Calculated properties

Compound; Space group; System; Theory; Remark; Result
O3Rh2(II); -; H(i), growth conditions giving the lowest defect formation energy; r²SCAN with HSE06 band edges; further charges may be stable; formation energy with Fermi level in mid gap 1.98 eV
Cd2SeS; I-42d; electrons; r²SCAN + SOC; -; "Seebeck coefficient at 300 K (doping 1e+18 per cm³) -233 μV/K; Seebeck coefficient at 300 K (doping 1e+19 per cm³) -82 μV/K; Seebeck coefficient at 300 K (doping 1e+20 per cm³) -23 μV/K"
SrMg9Ag3; C2/m; (021) surface; r2SCAN; -; surface energy 0.78 J/m²
Hf2NbGe; P4/mmm; -; r2SCAN; -; "field gradient Vzz (Hf) 1.26 ×10²¹ V/m²; field gradient's asymmetry (Hf) 0.00; quadrupole coupling size (Hf) 103 MHz; highest NQR line (Hf) 22.0 MHz; field gradient Vzz (Nb) 9.36 ×10²¹ V/m²; field gradient's asymmetry (Nb) 0.00"
TiNb2Si6; C222; -; r2SCAN; -; "states at the Fermi level per eV per atom of its element (Ti 3d) 0.51; states at the Fermi level per eV per atom of its element (Nb 4d) 0.49; states at the Fermi level per eV per atom of its element (Si 3p) 0.077"
Ru2Si2Y; I4/mmm; -; r2SCAN; -; "mean Bader charge (Y) 1.81 e; mean Bader charge (Ru) -1.15 e; mean Bader charge (Si) 0.25 e"
IrRuZn; I4mm; -; r2SCAN; -; "interband ε2 (3 eV) 28; interband ε2 (5 eV) 7.0"
AgIn4Sr5; P4/mmm; -; r2SCAN; -; "mean Bader basin volume (Sr) 21.9 Å³; mean Bader basin volume (Ag) 40.0 Å³; mean Bader basin volume (In) 44.4 Å³"
CoMoTi4; Cmmm; -; PBEsol; -; bulk modulus 152 GPa
PdCu3Ag5; Imm2; -; PBEsol; -; volume 14.7 Å³ per atom
GeN; Pnnm; -; LDA; -; lowest optical phonon at the zone centre (negative if imaginary) 64.26 cm⁻¹
Si30.2Y10.6O24.9N34.3 glass; -; -; r²SCAN+rVV10; a learned potential made the glass; "harmonic heat capacity (500 K) 0.753 J/(g K); harmonic heat capacity (600 K) 0.799 J/(g K)"
CsH5Rb4; R-3m; -; DD-r²SCANH; -; calculated smallest direct gap 5.095 eV
BaNi(SO4)2; C2/m; (100) surface, ending in O over O; r²SCAN+U; -; outer atoms move out from slab middle (O) 0.04 Å
Br6Na2Sn; P-31m; -; r2SCAN; -; r2SCAN gap without the coupling 2.27 eV
In2Ti; P4/mmm; -; r2SCAN; -; "unscreened plasma energy of free electrons 4.87 eV; least unscreened plasma energy over polarisations 3.80 eV; lowest plasmon 12.88 eV; sunlight absorbed by an opaque piece 46 %; daylight through a 10 nm film 24 %; width of hyperbolic range 0.00 eV"
SiO2(101) [P4_32_12] grown on ZrMo2O8(001); -; -; r²SCAN+rVV10; -; shortest distance across 1.65 Å
Pt2ScY; P2_1/m; -; r2SCAN; -; elastic constant (C46) -1.8 GPa
BiO6RuSr2; P2_1/c; -; r2SCAN; -; "electron mass (along b) 0.60 m_e; electron mass (at 4° from c) 0.65 m_e; electron mass (at 4° from the normal to the bc plane) 0.80 m_e"
Sn3S4Se2; P3m1; -; rVV10; -; lowest optical phonon at the zone centre (negative if imaginary) 22.44 cm⁻¹
InMgO4V; P4_122; 600 K; r²SCAN+U; -; "median free path (heat carriers) 49 nm; median speed (heat carriers) 3.5 km/s; median lifetime (heat carriers) 12 ps"
body-centered tetragonal In; -; uniaxial [001] strain of +1%; HSE12; -; "density of states within about 0.2 eV of the Fermi level 0.347 states/eV per atom; mean Fermi velocity 18.90 10⁵ m/s"
AlAu7; Fm-3m; -; r2SCAN; -; "mean Bader charge (Au) -0.21 e; mean Bader charge (Al) 1.50 e"
Al3CuSc2; R-3m; -; r2SCAN; -; resistivity at 300 K of a square wire 8 nm wide in r2SCAN 26.1 μΩ cm